DFT-PBEsol predicts that barium fluorosilicate [R-3, rhombohedral] has a conventional cell volume (hexagonal axes) of 335.6 Å³ and a number of formula units Z of 3. DFT-r2SCAN predicts that Ti3Co5 [Cmmm, orthorhombic] has a conventional cell volume (16 atoms) of 201.4 Å³ and a volume per atom of 12.59 Å³. DFT-PBEsol predicts that Fe2Co7 [P-62m, hexagonal] has a conventional cell volume (9 atoms) of 94.93 Å³ and a volume per atom of 10.55 Å³. DFT-r2SCAN gives Sr2Al2Si2PN5 [P1] a conventional cell volume of 165.3 Å³ and a number of atoms in the cell of 12. DFT-r2SCAN predicts that YSc2Zn9 [R-3m, rhombohedral] has a conventional cell volume (hexagonal axes) of 595.4 Å³ and a number of atoms in the cell of 36. DFT-r2SCAN predicts that WTi5C6 [C2/m, monoclinic] has a conventional cell volume of 243.1 Å³ and a number of atoms in the cell of 24. PBE+U gives Eu2OsFe3 [P6_3/mmc, hexagonal] a conventional cell volume of 217.3 Å³, a number of formula units Z of 2 and a volume per atom of 18.11 Å³. DFT-r2SCAN gives Cu4SnP10 [R3m] a conventional cell volume (hexagonal axes, 45 atoms) of 813.8 Å³ and a volume per atom of 18.08 Å³.